Within MACE-MPA-0 (machine-learned potential), Sc6Ga2O (Fm-3m, no. 225) is found to have a lowest optical phonon at the zone centre (negative if imaginary) of 45.01 cm⁻¹.
Within BEEF-vdW, V3Zn (P4/mmm, no. 123) is found to have a lowest optical phonon at the zone centre (negative if imaginary) of 170.4 cm⁻¹.
Within DFT (PBEsol), InGaP2 (P3m1, no. 156) is found to have a lowest optical phonon at the zone centre (negative if imaginary) of 60.27 cm⁻¹.
Within r2SCAN+D3(BJ), H4SnP2F2 (C2/m, no. 12) (-1% biaxial strain in the (001) plane) is found to have a lowest optical phonon at the zone centre (negative if imaginary) of 63.66 cm⁻¹.
Rh3Ag2Sb (P-3m1, no. 164) (-1.2% biaxial strain in the (0001) plane) was studied in DFT (r2SCAN), where its lowest optical phonon at the zone centre (negative if imaginary) equals 82.38 cm⁻¹.
Within DFT (PBEsol), TaWAl2 (Pm) is found to have a lowest optical phonon at the zone centre (negative if imaginary) of 126.7 cm⁻¹, an electron-phonon coupling constant λ of 0.318 and an electrons' mean free path at 300 K of 9.051 nm.
Ti6N (P-31m, no. 162) was studied in PET-OMat-S (machine-learned potential), where its lowest optical phonon at the zone centre (negative if imaginary) equals 163.0 cm⁻¹.
Within DFT (PBEsol), NaPH2 (Imm2) is found to have a lowest optical phonon at the zone centre (negative if imaginary) of 95.08 cm⁻¹.
L12 PtPd3 (Pm-3m) (-1% biaxial strain in the (001) plane) was studied in DFT (LDA), where its lowest optical phonon at the zone centre (negative if imaginary) equals 144.0 cm⁻¹.
CdHgZn2Se4 (Amm2) was studied in Stillinger-Weber (force field), where its lowest optical phonon at the zone centre (negative if imaginary) equals 54.88 cm⁻¹.
Within hybrid DFT (HSE06), MgYIr2Ge2 (P-3m1, no. 164) is found to have a lowest optical phonon at the zone centre (negative if imaginary) of 81.87 cm⁻¹.
Within EAM (force field), NiAg4Cu2 (I4/mmm, no. 139) is found to have a lowest optical phonon at the zone centre (negative if imaginary) of -51.63 cm⁻¹.
LaIn2Ge2 (P-3m1, no. 164) was studied in MACE-MPA-0 (machine-learned potential), where its lowest optical phonon at the zone centre (negative if imaginary) equals 60.68 cm⁻¹.
Within DFT (PBEsol), AgCuF6 (R-3) (+2.4% biaxial strain in the (11-20) plane, other dimensions held) is found to have a lowest optical phonon at the zone centre (negative if imaginary) of 66.89 cm⁻¹.
LaMnGe (P4/nmm, no. 129) was studied in SevenNet-0 (machine-learned potential), where its lowest optical phonon at the zone centre (negative if imaginary) equals 49.44 cm⁻¹.
Within PET-OMat-S (machine-learned potential), BaLaCa2Pt (P4/mmm, no. 123) is found to have a lowest optical phonon at the zone centre (negative if imaginary) of 32.20 cm⁻¹.
Within BEEF-vdW, Sc2AgIn (Fm-3m, no. 225) is found to have a lowest optical phonon at the zone centre (negative if imaginary) of 76.94 cm⁻¹.
Ag2CuAl4 (R3m) was studied in EAM (force field) (remark: doubtful: it relaxed to a cell whose proportions differ from the given one's by over 8%), where its lowest optical phonon at the zone centre (negative if imaginary) equals 38.89 cm⁻¹.
CaYAgTe3 (Cmcm, no. 63) was studied in DFT (PBEsol), where its lowest optical phonon at the zone centre (negative if imaginary) equals 36.32 cm⁻¹.
ZrPdAgSn (F-43m) was studied in PET-MAD-S 1.6 (machine-learned potential), where its lowest optical phonon at the zone centre (negative if imaginary) equals 90.11 cm⁻¹.
WAl3 (Pm-3m) (on the lattice of TiAl3) was studied in DFT (r2SCAN), where its lowest optical phonon at the zone centre (negative if imaginary) equals 183.5 cm⁻¹.
ZnInAsSe (R3m, no. 160) was studied in PET-OMat-S (machine-learned potential), where its lowest optical phonon at the zone centre (negative if imaginary) equals 44.47 cm⁻¹, its mean lattice thermal conductivity at 300 K equals 7.596 W/(m K), its lattice thermal conductivity across the c axis at 300 K equals 7.272 W/(m K), its lattice thermal conductivity along the c axis at 300 K equals 8.243 W/(m K) and its mean lattice thermal conductivity at 300 K with a single isotope of each element equals 7.676 W/(m K).
hexagonal diamond Si was studied in DFT (LDA), where its lowest optical phonon at the zone centre (negative if imaginary) equals 94.25 cm⁻¹.
AuAlSnS4 (I-4, no. 82) (on the lattice of AgAlSnS4) was studied in DFT (PBEsol), where its lowest optical phonon at the zone centre (negative if imaginary) equals 22.68 cm⁻¹.